SrY$_{1.5}$In$_{0.5}$O$_{4}$ [Pnma], random alloy
functional: DFT-HSE06
theoretical band gap with SOC: 4.89 eV